First-principles data

rock-salt EuS (Fm-3m) | HSE06+D3 | volume of the unit cell (8 atoms): 201.1 Å³
Ni3GaGe3 (R-3) | r2SCAN | unit cell volume (hexagonal axes): 606.1 Å³ | number of atoms in the cell: 42 | volume per atom: 14.43 Å³
SrHgF4 (P4/mmm) | BLYP | unit-cell volume (Z = 1): 95.23 Å³
Ge4Sb3Br3 (P21/m) | rev-vdW-DF2 | conventional cell volume (20 atoms): 582.4 Å³